[r2SCAN meta-GGA] PrAlO₃ (R3̄c): highest polar LO phonon frequency = 741 cm^-1